With WC, we obtain for AgNa7O4 in R-3m a conventional cell volume (hexagonal axes, 36 atoms) of 723.0 Å³.
With r2SCAN meta-GGA, we obtain for CoH3K in P6_3/mmc a conventional cell volume (Z = 2) of 123.3 Å³.
Calculations on tantalum(III) nitride (TaN) in P6_3/mmc with DFT (PBE) yield a conventional cell volume of 43.04 Å³ and a number of atoms in the cell of 4.
With DFT (PBE), we obtain for P2Ru3SZr3 in P-62m a conventional cell volume of 138.1 Å³ and a number of atoms in the cell of 9.
Calculations on InAl3N4 in Pm with DFT-LDA yield a conventional cell volume of 90.77 Å³, a number of formula units Z of 1 and a volume per atom of 11.35 Å³.
Calculations on Cd2S3Sr in Cmmm with DFT (PBEsol) yield a conventional cell volume (Z = 2) of 302.7 Å³.
With r2SCAN meta-GGA, we obtain for Ca3MgAl in Pm-3m a conventional cell volume of 469.2 Å³, a number of atoms in the cell of 15 and a volume per atom of 31.28 Å³.
Calculations on CoPRh in P4/nmm with SOGGA yield a conventional cell volume (Z = 2) of 68.81 Å³ and a volume per atom of 11.47 Å³.